Calculated properties

orthorhombic CeIrGe (#62) by r²SCAN => cerium 5d density of states at the Fermi energy per eV per cerium atom 0.47, cerium 4f density of states at the Fermi energy per eV per cerium atom 2.32, iridium 5d density of states at the Fermi energy per eV per iridium atom 0.43, germanium 4s density of states at the Fermi energy per eV per germanium atom 0.026, germanium 4p density of states at the Fermi energy per eV per germanium atom 0.47
trigonal PuCm2O6 (#164) by r2SCAN+U => plutonium 6d density of states at the Fermi energy per eV per plutonium atom 0.013, plutonium 5f density of states at the Fermi energy per eV per plutonium atom 0.10, curium 6d projected DOS at the Fermi energy per eV per curium atom 0.020, curium 5f projected DOS at the Fermi energy per eV per curium atom 0.70, oxygen 2p density of states at the Fermi energy per eV per oxygen atom 0.17
tetragonal La2Pd3ZnGa4 (#115) by r²SCAN => lanthanum 5d density of states at the Fermi energy per eV per lanthanum atom 1.07, lanthanum 4f density of states at the Fermi energy per eV per lanthanum atom 0.11, palladium 4d density of states at the Fermi energy per eV per palladium atom 0.27, zinc 3d density of states at the Fermi energy per eV per zinc atom 0.018, gallium 4s density of states at the Fermi energy per eV per gallium atom 0.053, gallium 4p density of states at the Fermi energy per eV per gallium atom 0.75
orthorhombic LaIr2Zn5 (#71) by r²SCAN => lanthanum 5d density of states at the Fermi energy per eV per lanthanum atom 0.52, lanthanum 4f density of states at the Fermi energy per eV per lanthanum atom 0.089, iridium 5d density of states at the Fermi energy per eV per iridium atom 0.33, zinc 3d density of states at the Fermi energy per eV per zinc atom 0.008
orthorhombic La2MnRh2 (#71) by r²SCAN => lanthanum 5d density of states at the Fermi energy per eV per lanthanum atom 0.87, lanthanum 4f density of states at the Fermi energy per eV per lanthanum atom 0.078, manganese 3d density of states at the Fermi energy per eV per manganese atom 0.43, rhodium 4d density of states at the Fermi energy per eV per rhodium atom 0.26
monoclinic Ca2Au2ZnIn3 (#8) by r²SCAN => calcium 3d density of states at the Fermi energy per eV per calcium atom 0.34, gold 5d density of states at the Fermi energy per eV per gold atom 0.059, zinc 3d density of states at the Fermi energy per eV per zinc atom 0.007, indium 5s density of states at the Fermi energy per eV per indium atom 0.052, indium 5p density of states at the Fermi energy per eV per indium atom 0.41
hexagonal Ca3CoGa3Ge2 (#189) by r²SCAN => calcium 3d density of states at the Fermi energy per eV per calcium atom 0.21, cobalt 3d density of states at the Fermi energy per eV per cobalt atom 0.56, gallium 4s density of states at the Fermi energy per eV per gallium atom 0.047, gallium 4p density of states at the Fermi energy per eV per gallium atom 0.24, germanium 4s density of states at the Fermi energy per eV per germanium atom 0.008, germanium 4p density of states at the Fermi energy per eV per germanium atom 0.37
tetragonal Mn2GaGe (#107) by r²SCAN => manganese 3d density of states at the Fermi energy per eV per manganese atom 0.41, gallium 4s density of states at the Fermi energy per eV per gallium atom 0.022, gallium 4p density of states at the Fermi energy per eV per gallium atom 0.18, germanium 4s density of states at the Fermi energy per eV per germanium atom 0.031, germanium 4p density of states at the Fermi energy per eV per germanium atom 0.13
commensurate CDW 1T-tantalum(IV) selenide (#2) by r2SCAN+rVV10 => tantalum 5d density of states at the Fermi energy per eV per tantalum atom 0.38, selenium 4p density of states at the Fermi energy per eV per selenium atom 0.076
monoclinic Y2Zr4Zn3N3 (#15) by r²SCAN => yttrium 4d density of states at the Fermi energy per eV per yttrium atom 0.50, zirconium 4d density of states at the Fermi energy per eV per zirconium atom 0.55, zinc 3d density of states at the Fermi energy per eV per zinc atom 0.010, nitrogen 2p density of states at the Fermi energy per eV per nitrogen atom 0.094
tetragonal Mg4AuGa (#123) by r²SCAN => gold 5d density of states at the Fermi energy per eV per gold atom 0.026, gallium 4s density of states at the Fermi energy per eV per gallium atom 0.048, gallium 4p density of states at the Fermi energy per eV per gallium atom 1.08
orthorhombic PtAu2Ga6 (#71) by r²SCAN => platinum 5d density of states at the Fermi energy per eV per platinum atom 0.22, gold 5d density of states at the Fermi energy per eV per gold atom 0.083, gallium 4s density of states at the Fermi energy per eV per gallium atom 0.15, gallium 4p density of states at the Fermi energy per eV per gallium atom 0.31